First-principles data

orthorhombic La1 Lu2 S6 Sc1 (Pmn2<sub>1</sub>, #31) / PBEsol / unit cell volume 440.9 Å³ / number of atoms in the cell 20 / volume per atom 22.04 Å³
tetragonal Al1 Ni2 Pd1 (P4/mmm, #123) / HSE03 / unit cell volume 50.96 Å³ / number of atoms in the cell 4 / volume per atom 12.74 Å³
KMgSb (P4/nmm) / r²SCAN / volume of the unit cell 191.8 Å³ / number of atoms in the cell 6 / volume per atom 31.96 Å³
tetragonal O6 Pb1 Sr1 Ti2 (I4mm, #107) / PBEsol / cell volume V 242.4 Å³ / number of atoms in the cell 20 / volume per atom 12.12 Å³
cubic Bi1 Pd1 Se1 (P2<sub>1</sub>3, #198) / PBEsol / volume of the conventional unit cell 265.0 Å³ / number of formula units Z 4
NaSr2IO6 (P21/c) / r²SCAN / unit-cell volume 272.0 Å³ / number of atoms in the cell 20
orthorhombic Cu2 Y1 (Imma, #74) / PBEsol / conventional cell volume (Z = 4) 205.7 Å³
monoclinic Cd3 Mg2 Se1 Te4 (Cm, #8) / SevenNet-l3i5 (machine-learned potential) / unit cell volume (20 atoms) 682.5 Å³
CeScPSe (R3m) / PBE / volume of the conventional unit cell (hexagonal axes) 270.5 Å³ / number of formula units Z 3 / volume per atom 22.54 Å³
rock-salt YbS (Fm-3m) / PBE+SOC / unit cell volume 171.1 Å³ / number of atoms in the cell 8 / volume per atom 21.39 Å³
trigonal K1 N6 Y2 Zr3 (P-3m1, #164) / r2SCAN+rVV10 / unit cell volume (Z = 1) 166.1 Å³
orthorhombic Ge3 Pd2 Pt4 (Amm2, #38) / r²SCAN / conventional cell volume (18 atoms) 277.2 Å³
Sc5Ag4Si (P4/mmm) / HSE06 / cell volume (10 atoms) 197.6 Å³
triclinic Bi1 Br3 Cl3 Hg1 Na1 (P1, #1) / PBEsol / unit cell volume (9 atoms) 291.2 Å³
ZnBe2S3 (Cmc21) / r²SCAN / unit cell volume 384.7 Å³ / number of formula units Z 4 / volume per atom 16.03 Å³
tetragonal O6 Sn2 Ti1 Zr1 (P4mm, #99) / PBEsol / unit cell volume 134.4 Å³ / number of formula units Z 1 / volume per atom 13.44 Å³
monoclinic Ir1 La2 Zn3 (Cm, #8) / r²SCAN / conventional cell volume (Z = 2) 257.8 Å³ / volume per atom 21.48 Å³
fluorite-type AuIn<sub>2</sub> / HSE06 / unit cell volume 285.4 Å³ / number of atoms in the cell 12
rhombohedral Se1 Sn1 Sr4 Te4 (R3m, #160) / HSE06+D3 / unit-cell volume (hexagonal axes, 30 atoms) 995.4 Å³
galena (PbS) / LDA / unit cell volume (Z = 4) 195.8 Å³
triclinic Cu5 S4 Se1 (P-1, #2) / r2SCAN+rVV10 / unit cell volume 686.8 Å³ / number of formula units Z 4
monoclinic S2 Se2 Te3 Y4 (C2, #5) / r²SCAN / cell volume V (Z = 2) 639.3 Å³ / volume per atom 29.06 Å³
trigonal Mn1 O6 Sb1 Tl1 (P312, #149) / r2SCAN+U / unit cell volume (Z = 1) 107.0 Å³
rhombohedral B3 Fe17 Tm2 (R-3m, #166) / PBE / volume of the conventional unit cell (hexagonal axes, 66 atoms) 813.1 Å³
cubic F6 Pb1 U1 (Fm-3m, #225) / r2SCAN+U / unit cell volume 801.3 Å³ / number of atoms in the cell 32 / volume per atom 25.04 Å³
trigonal Cr2 Fe1 (P-3m1, #164) / PET-OMat-S (machine-learned potential) / unit-cell volume 34.29 Å³ / number of formula units Z 1
TaSe2 (Fmm2) / rVV10 / unit cell volume (Z = 4) 277.6 Å³
monoclinic In1 Pd3 Si4 (C2/m, #12) / r²SCAN / unit cell volume (Z = 8) 1088 Å³
Zr4CuGa (P4/mcc) / PBEsol / cell volume V (Z = 2) 228.6 Å³
trigonal As1 Cd1 Sn1 (P-3m1, #164) / r2SCAN+rVV10 / volume of the unit cell 173.8 Å³ / number of atoms in the cell 6 / volume per atom 28.96 Å³
cubic Co6 Sb1 Zr12 (Im-3, #204) / r²SCAN / cell volume V 731.9 Å³ / number of atoms in the cell 38
tetragonal Ge1 P4 Pb2 Si1 (I-4, #82) / optB88-vdW / conventional cell volume 377.6 Å³ / number of formula units Z 2